DFT results

RbBa2(N3)5 in P2/c, No. 13
functional: DFT (r2SCAN)
convex hull distance ΔE_hull: 49 meV atom⁻¹
cohesive energy Ec: 4.48 eV atom⁻¹
density ρ: 3.28 g/cm3

BiH4Cl in P21/m
functional: r²SCAN+rVV10
convex hull distance ΔE_hull: 55 meV atom⁻¹
cohesive energy Ec: 2.42 eV atom⁻¹
density ρ: 4.16 g/cm3
heat of formation with spin-orbit effects included: -0.213 eV atom⁻¹

NbSbF10 in P-1, No. 2
functional: r²SCAN+rVV10
convex hull distance ΔE_hull: 0.0 meV atom⁻¹
cohesive energy Ec: 4.44 eV atom⁻¹
density ρ: 3.95 g/cm3
heat of formation with spin-orbit effects included: -2.902 eV atom⁻¹

CuHgMn2O6 in C2/m, No. 12
functional: r²SCAN+U
convex hull distance ΔE_hull: 33 meV atom⁻¹
density ρ: 5.45 g/cm3
heat of formation with spin-orbit effects included: -1.338 eV atom⁻¹

Cs2NaCaBr5 in Cmc2_1, No. 36
functional: r²SCAN+rVV10
convex hull distance ΔE_hull: 47 meV atom⁻¹
cohesive energy Ec: 3.43 eV atom⁻¹
density ρ: 3.72 g/cm3

Hf3GeO8 in P-43m, No. 215
functional: DFT (r2SCAN)
convex hull distance ΔE_hull: 13 meV atom⁻¹
cohesive energy Ec: 7.11 eV atom⁻¹
density ρ: 9.57 g/cm3
heat of formation with spin-orbit effects included: -3.297 eV atom⁻¹

PtC6N4H12Cl2 in P-1, No. 2
functional: r²SCAN+rVV10
convex hull distance ΔE_hull: 294 meV atom⁻¹
cohesive energy Ec: 4.22 eV atom⁻¹
density ρ: 2.54 g/cm3
heat of formation with spin-orbit effects included: -0.125 eV atom⁻¹

KTl in Cmce
functional: DFT (r2SCAN)
convex hull distance ΔE_hull: 0.0 meV atom⁻¹
cohesive energy Ec: 1.65 eV atom⁻¹
density ρ: 5.04 g/cm3
heat of formation with spin-orbit effects included: -0.225 eV atom⁻¹
measured: formation enthalpy = -13.5 kcal/mol (298 K)

Li2MnV(PO4)2 in P2_1/m, No. 11
functional: r²SCAN+U
convex hull distance ΔE_hull: 7 meV atom⁻¹
density ρ: 3.46 g/cm3

Sr2PbTe3 in Immm, No. 71
functional: r²SCAN+rVV10
convex hull distance ΔE_hull: 14 meV atom⁻¹
cohesive energy Ec: 3.93 eV atom⁻¹
density ρ: 5.85 g/cm3
heat of formation with spin-orbit effects included: -1.469 eV atom⁻¹

TlLaMgTe3 in Cmcm, No. 63
functional: r²SCAN+rVV10
convex hull distance ΔE_hull: 48 meV atom⁻¹
cohesive energy Ec: 3.83 eV atom⁻¹
density ρ: 5.89 g/cm3
heat of formation with spin-orbit effects included: -1.145 eV atom⁻¹

Rb3Sc2TiTe6 in C2/m, No. 12
functional: r²SCAN+rVV10
convex hull distance ΔE_hull: 18 meV atom⁻¹
cohesive energy Ec: 3.89 eV atom⁻¹
density ρ: 4.86 g/cm3